DFT results

film of IrO₂(110) on ZnF₂(110) by r2SCAN+rVV10 (remark: this method failed a lab check: work of separation) → W_sep 2.21 J m⁻²
Pnma GdAlO3(100) on Fm-3m BaTe(100) by r2SCAN+rVV10 → W_sep 1.07 J m⁻², shortest interatomic distance across the interface 2.66 Å, interface dipole Δ 0.0848 eV
I4/mmm NbPd3(112) on P42/mnm SnO2(100), fit 2 by r2SCAN+rVV10 (remark: this method failed a lab check: work of separation) → W_sep 2.51 J m⁻²
film of InSe(0001) (P6̄m2) on cubic SrZrO₃(100) by r2SCAN+rVV10 → W_sep 0.38 J m⁻², shortest interatomic distance across the interface 3.03 Å, interface dipole Δ -0.01 eV